Calculated properties

At the r²SCAN+rVV10 level, Bi3Cu2Sb3O14 [R-3m] shows a chroma C* of 3, a CIELAB lightness of 50, an a* of 0.00, a colour coordinate b* of -3, a minimum ħω_p over polarizations of 0.36 eV and an E_p,mid/E_p,max of the three principal plasma energies of 0.70.